Calculated properties

Within r2SCAN+rVV10 with HSE06 band edges, the tetragonal Rb$_{2}$HgO$_{2}$(110)/orthorhombic GeSe(100) heterojunction is found to have a valence-band offset (Rb$_{2}$HgO$_{2}$ minus GeSe) of -2.48 eV and a conduction-band offset (Rb$_{2}$HgO$_{2}$ minus GeSe) of -0.420 eV. I-42d ZnSnAs2(110) on P-4m2 InGaP2(100) [zincblende (110)] was studied in r2SCAN+rVV10 with dielectric-dependent hybrid r2SCAN band edges (remark: not checked against measurements), where its valence-band offset (ZnSnAs$_{2}$ minus InGaP$_{2}$) equals 0.51 eV and its conduction-band offset (ZnSnAs$_{2}$ minus InGaP$_{2}$) equals -0.77 eV. the zinc-blende AgI(100)/chalcopyrite CuInTe$_{2}$(001) heterojunction, coincidence cell 3 was studied in r2SCAN+rVV10 (remark: not checked against measurements), where its valence-band offset (AgI minus CuInTe$_{2}$) equals -0.60 eV and its conduction-band offset (AgI minus CuInTe$_{2}$) equals 0.66 eV. Within r2SCAN+rVV10 with HSE06 band edges, the enargite-type Cu$_{3}$PSe$_{4}$(010)/orthorhombic SnS(100) heterojunction is found to have a valence-band offset (Cu$_{3}$PSe$_{4}$ minus SnS) of -0.33 eV. P63mc AlN(11-20) on 4H SiC(11-20) was studied in r2SCAN+rVV10 with dielectric-dependent hybrid r2SCAN band edges (remark: this method missed its lab check), where its valence-band offset (AlN minus SiC) equals -2.40 eV and its conduction-band offset (AlN minus SiC) equals 0.80 eV. the cubic ZnSe(100)/tetragonal CdSnP$_{2}$(100) heterojunction, coincidence cell 3 was studied in r2SCAN+rVV10 with dielectric-dependent hybrid r2SCAN band edges (remark: not checked against measurements), where its valence-band offset (ZnSe minus CdSnP$_{2}$) equals -0.36 eV and its conduction-band offset (ZnSe minus CdSnP$_{2}$) equals 1.10 eV. the orthorhombic GeAsSe(001)/cubic HfO$_{2}$(110) heterojunction was studied in r2SCAN+rVV10 with HSE06 band edges, where its valence-band offset (GeAsSe minus HfO$_{2}$) equals 0.23 eV and its conduction-band offset (GeAsSe minus HfO$_{2}$) equals -2.93 eV. Within r2SCAN+rVV10 with HSE06 band edges, the cubic MgS(100)/cubic Si(110) heterojunction, coincidence cell 4 is found to have a valence-band offset (MgS minus Si) of -2.94 eV and a conduction-band offset (MgS minus Si) of -0.224 eV. Within r2SCAN+rVV10 with HSE06 band edges, the cubic PbTiO$_{3}$(110)/CaFe2O4-type SrY$_{2}$O$_{4}$(001) heterojunction is found to have a valence-band offset (PbTiO$_{3}$ minus SrY$_{2}$O$_{4}$) of 1.00 eV and a conduction-band offset (PbTiO$_{3}$ minus SrY$_{2}$O$_{4}$) of -1.59 eV. Within r2SCAN+rVV10 with HSE06 band edges, the rhombohedral YOF(0001)/cubic PbSe(111) heterojunction is found to have a valence-band offset (YOF minus PbSe) of -3.59 eV and a conduction-band offset (YOF minus PbSe) of 2.76 eV. the tetragonal TmOI(001)/orthorhombic LaFeO$_{3}$(100) heterojunction was studied in r2SCAN+rVV10 with HSE06 band edges (remark: 4f levels left out), where its valence-band offset (TmOI minus LaFeO$_{3}$) equals -0.21 eV and its conduction-band offset (TmOI minus LaFeO$_{3}$) equals 0.14 eV. Within r2SCAN+rVV10 with HSE06 band edges, the tetragonal Bi$_{2}$O$_{2}$Se(103)/orthorhombic Sb$_{2}$Se$_{3}$(101) heterojunction is found to have a valence-band offset (Bi$_{2}$O$_{2}$Se minus Sb$_{2}$Se$_{3}$) of -0.0773 eV. Fd-3m ZnGa2O4(110) on Fddd Ag2SeO4(011) was studied in r2SCAN+rVV10 with HSE06 band edges, where its valence-band offset (ZnGa$_{2}$O$_{4}$ minus Ag$_{2}$SeO$_{4}$) equals -0.46 eV and its conduction-band offset (ZnGa$_{2}$O$_{4}$ minus Ag$_{2}$SeO$_{4}$) equals 1.93 eV. the tetragonal BaTe$_{2}$(112)/orthorhombic Sr$_{2}$Nb$_{2}$O$_{7}$(010) heterojunction was studied in r2SCAN+rVV10 with HSE06 band edges, where its valence-band offset (BaTe$_{2}$ minus Sr$_{2}$Nb$_{2}$O$_{7}$) equals 4.00 eV and its conduction-band offset (BaTe$_{2}$ minus Sr$_{2}$Nb$_{2}$O$_{7}$) equals 1.03 eV. Imma MgB7(001) on Imma Zn2SnO4(101) [spinel (111)] was studied in r2SCAN+rVV10 with HSE06 band edges, where its valence-band offset (MgB$_{7}$ minus Zn$_{2}$SnO$_{4}$) equals 1.80 eV and its conduction-band offset (MgB$_{7}$ minus Zn$_{2}$SnO$_{4}$) equals 1.13 eV. Within r2SCAN+rVV10 with HSE06 band edges, the tetragonal RbAlF$_{4}$(001)/4H SiC(11-20) heterojunction is found to have a valence-band offset (RbAlF$_{4}$ minus SiC) of -1.68 eV and a conduction-band offset (RbAlF$_{4}$ minus SiC) of 4.84 eV.